monoclinic ordered PtTe₀.₅Se₁.₅ (P2/m); PBE+D3(BJ); volume of the unit cell: 250.9 Å³; number of atoms in the cell: 12
MgHgSe2 (I-42d); r2SCAN; volume of the unit cell: 445.1 Å³; number of atoms in the cell: 16; volume per atom: 27.82 Å³
Cr3Rh7 (C2/m); PBEsol (remark: not the ground state); volume of the unit cell (20 atoms): 260.1 Å³; volume per atom: 13.00 Å³
Sc3InTe6 (R3m); r2SCAN+D3(BJ); volume of the unit cell (hexagonal axes, 30 atoms): 913.1 Å³
C3Si5 (Cm); PBEsol; volume of the unit cell: 198.7 Å³; number of atoms in the cell: 16
NbMnNi2 (I4/mmm); PBEsol; volume of the unit cell: 97.58 Å³; number of formula units Z: 2; volume per atom: 12.20 Å³
Li3Mg2SbS6 (C2/m); r2SCAN; volume of the unit cell (24 atoms): 431.0 Å³
tetragonal Rh₂NiAl₃ (P4/mmm); optB88-vdW; volume of the unit cell: 79.67 Å³; number of atoms in the cell: 6
Sc4As3Te (Cmmm); MS1; volume of the unit cell (16 atoms): 350.3 Å³; volume per atom: 21.90 Å³
Fe5Ni (Cmmm); MACE-MPA-0 (machine-learned potential); volume of the unit cell (Z = 2): 141.6 Å³
AlB2-type VB₂; SOGGA11; volume of the unit cell (Z = 1): 24.68 Å³
triclinic GeSbH₄Cl₃ (P1); HSE06+D3; volume of the unit cell: 166.7 Å³; number of formula units Z: 1
NaMg2GaO4 (I-42m); optPBE-vdW; volume of the unit cell (16 atoms): 204.6 Å³
PbCl6F2 (P-1); r2SCAN+rVV10; volume of the unit cell: 216.8 Å³; number of formula units Z: 1
RuAl2 (I4/mmm); revTPSS; volume of the unit cell (6 atoms): 82.28 Å³
orthorhombic BeCd₂HgSe₄ (Pmm2); LDA; volume of the unit cell: 195.1 Å³; number of formula units Z: 1